Simulation summary

According to r2SCAN+rVV10, Sc(NH3)3Cl3 in P-1, no. 2 has a unit cell volume (Z = 2) of 374.1 Å³.
According to DFT (r2SCAN), TaWMo in Fmm2, no. 42 has a unit cell volume of 196.8 Å³, a number of atoms in the cell of 12 and a volume per atom of 16.40 Å³.
According to vdW-DF3-opt1, Be2C3 in Pnnm, no. 58 has a unit cell volume of 81.24 Å³ and a number of atoms in the cell of 10.
According to DFT (r2SCAN), La2Ni2Te in P-6m2 has a unit cell volume of 126.5 Å³, a number of atoms in the cell of 5 and a volume per atom of 25.31 Å³.
At the PET-OMAD-S (machine-learned potential) level, Pb3Hg3SeS5 in Cm, no. 8 shows a unit cell volume (Z = 2) of 647.2 Å³.
According to DFT-PBEsol, Pb3TaTi2O9 in P-3m1, no. 164 has a unit cell volume (Z = 1) of 187.3 Å³ and a volume per atom of 12.48 Å³.
At the DFT-PBEsol level, TlPbBr3 in R-3c shows a unit cell volume (hexagonal axes) of 1092 Å³ and a number of formula units Z of 6.
According to SevenNet-0+D3(BJ) (machine-learned potential), MgIn2O4 (magnesium indate) in Cmce, no. 64 has a unit cell volume of 352.6 Å³, a number of formula units Z of 4 and a volume per atom of 12.59 Å³.